Calculated properties

Compound & Space group & System & Method & δIS (Np, rel. to NpAl2) [mm/s] \\
\hline
monoclinic Np2CdRb2Se6 & C2/m & neptunium-237 Mössbauer spectra & r2SCAN+rVV10 & -2 \\
Cs5NpSe6 & C2/m & 237Np Mössbauer spectrum & r2SCAN+rVV10 & -25 \\
rocksalt neptunium monoantimonide & - & neptunium-237 Mössbauer spectra & r2SCAN+rVV10 & 20 \\